DFT results

## Ru2ThY (Pm-3m, no. 221)
r2SCAN+rVV10 results
unit-cell volume (16 atoms): 332.0 Å³

## YIn2Ga9N12 (P1)
DFT-r2SCAN results
conventional cell volume (24 atoms): 301.0 Å³

## β-Sn (I41/amd)
MS-B86bl results
cell volume V: 109.2 Å³
number of atoms in the cell: 4
volume per atom: 27.29 Å³

## Au2BaSiS3Se (P1, no. 1)
DFT-r2SCAN results
unit-cell volume (8 atoms): 204.6 Å³
volume per atom: 25.57 Å³

## Zn2SbAs (P2_12_12_1, no. 19)
r2SCAN+rVV10 results
conventional cell volume: 344.8 Å³
number of formula units Z: 4

## MnSbTe (P2_1/c, no. 14)
PET-OMat-S (machine-learned potential) results
cell volume: 256.5 Å³
number of formula units Z: 4

## Be2SrCs2F8 (R-3m, no. 166)
DFT-r2SCAN results
unit-cell volume (hexagonal axes, 39 atoms): 621.5 Å³

## WZ AlAs
DFT-PBEsol results
volume of the conventional unit cell: 91.84 Å³
number of atoms in the cell: 4

## SnIn2SrO6 (R-3, no. 148)
SevenNet-l3i5 (machine-learned potential) results
cell volume (hexagonal axes, Z = 3): 485.4 Å³
volume per atom: 16.18 Å³

## CaBa2B2Se2S4 (P-1, no. 2)
DFT-r2SCAN results
cell volume V (11 atoms): 279.4 Å³

## L12 Au3Ag (Pm-3m)
PET-OMat-S (machine-learned potential) results
unit cell volume: 71.51 Å³
number of atoms in the cell: 4

## Zr2N2O (Cm, no. 8)
MACE-MPA-0+D3(BJ) (machine-learned potential) results
volume of the conventional unit cell: 368.2 Å³
number of atoms in the cell: 30
volume per atom: 12.27 Å³

## anti-rutile Ti2N
WC results
conventional cell volume (Z = 2): 72.99 Å³

## HgAgLiSiSe3Te (P1, no. 1)
MACE-MPA-0 (machine-learned potential) results
cell volume: 218.3 Å³
number of formula units Z: 1

## Heusler Pd2LiGe
DFT-r2SCAN results
unit cell volume: 218.7 Å³
number of formula units Z: 4

## Nb2PdS4TeSe (Cm, no. 8)
HSE06+D3(BJ) results
unit cell volume (Z = 2): 348.9 Å³

## CH4LiN3 (P2_1/c, no. 14)
r2SCAN+rVV10 results
volume of the unit cell: 279.7 Å³
number of atoms in the cell: 36
volume per atom: 7.770 Å³

## Nb2CaBaO6 (P4/mmm, no. 123)
PET-OMat-S (machine-learned potential) results
unit cell volume: 137.8 Å³
number of formula units Z: 1

## TiBaP2S8 (P-3, no. 147)
DFT-r2SCAN results
unit-cell volume (12 atoms): 266.4 Å³
volume per atom: 22.20 Å³

## cinnabar-type HgTe
DFT-PBE results
unit cell volume: 202.5 Å³
number of atoms in the cell: 6

## rhombohedral GeTe
MACE-MPA-0 (machine-learned potential) results
unit cell volume (hexagonal axes): 171.5 Å³
number of atoms in the cell: 6
volume per atom: 28.59 Å³

## GaAl2InO6 (R3, no. 146)
PBE+D3(BJ) results
cell volume (hexagonal axes): 300.0 Å³
number of atoms in the cell: 30

## GaTa4Te2Se2S4 (Imm2, no. 44)
PET-MAD-S 1.6 (machine-learned potential) results
volume of the unit cell (Z = 2): 600.1 Å³
volume per atom: 23.08 Å³

## NiAgP (P4/nmm, no. 129)
PET-OMat-S (machine-learned potential) results
unit cell volume (6 atoms): 87.29 Å³

## MnSi17N24 (Pm)
DFT-r2SCAN results
volume of the conventional unit cell (Z = 1): 441.4 Å³
volume per atom: 10.51 Å³

## Sc4Pd3Cu (P4/mmm)
DFT-r2SCAN results
cell volume V: 141.1 Å³
number of atoms in the cell: 8
volume per atom: 17.64 Å³

## Ru4Y5Ca (P4/mmm, no. 123)
DFT-PBEsol results
cell volume: 221.0 Å³
number of atoms in the cell: 10
volume per atom: 22.10 Å³

## SnInLiF6 (Pc, no. 7)
DFT-r2SCAN results
unit-cell volume (18 atoms): 275.6 Å³

## Ru3Ta (P6_3/mmc, no. 194)
DFT-r2SCAN results
unit-cell volume: 116.2 Å³
number of formula units Z: 2

## Rb2SeCl6 (Fm-3m, no. 225)
DFT-r2SCAN results
unit-cell volume (Z = 4): 1019 Å³

## BiSbB3N3 (P3, no. 143)
rev-vdW-DF2 results
unit cell volume (Z = 1): 143.2 Å³

## V4FeCuO12 (P-1, no. 2)
DFT (LDA) results
volume of the unit cell: 214.4 Å³
number of formula units Z: 1